Computed values

VAu4 [No. 12] by HSE06 → unit cell volume (10 atoms) 172.2 Å³, volume per atom 17.23 Å³